Computed values

compound  space group  system  functional  remark  E_surf [J/m^2]
ordered TiIn₀.₅Al₀.₅  P4/mmm, no. 123  (110)-oriented surface, 6.1 Å thin film  DFT-r2SCAN  -  1.59
LaScPd₂Ga₂  P-3m1, no. 164  (10-10)-oriented surface, 15.4 Å thin film  DFT-r2SCAN  -  1.54
CsTiS₂  I-4m2, no. 119  (112)-oriented surface  DFT-r2SCAN  may be polar  0.27
Ta₈Ru  I4/mmm, no. 139  (110)-oriented surface, 13.8 Å thin film  r2SCAN+SOC  -  2.77
Rh₃Zn₂Sb  P-3m1, no. 164  (11-20)-oriented surface, 8.7 Å thin film  PET-OMAD-S (machine-learned potential)  -  1.25
BaMgIn11  C2/m  (001) surface, ending in half a plane of BaIn2 over 2 In  DFT-r2SCAN  -  0.41
ErCo₂B₂  I4/mmm, no. 139  (103)-oriented surface, Co-terminated, with B beneath  DFT-r2SCAN  -  2.28
LiInO2  I41/amd  (001) surface  r2SCAN+rVV10  -  1.13
HfTi2Mn  Immm  (001) surface, ending in Ti over HfMn  DFT-r2SCAN  -  2.36
Fe₁₃Co₃  P4/mmm, no. 123  (110)-oriented surface  DFT-r2SCAN  -  2.62
AlSb(BO3)2  C2  (001) surface  DFT-r2SCAN  -  0.93
YBO2Se  Cmc21  (110) surface, ending in Se over Y  DFT-r2SCAN  -  0.43
YZr₅Zn₆  Immm, no. 71  (001)-oriented surface, 7.1 Å thin film  HISS  doubtful: it includes the strain energy of another functional's geometry  1.92
AgCu₅  P4/mmm, no. 123  (110)-oriented surface, 7.5 Å thin film  DFT-HSE06  doubtful: it includes the strain energy of another functional's geometry  1.21
SrGdRh4  F-43m  (210) surface  DFT-r2SCAN  -  1.62
Au₄InGa₂  R-3m, no. 166  (10-11)-oriented surface, 3.6 Å thin film  DFT-PBEsol  -  0.66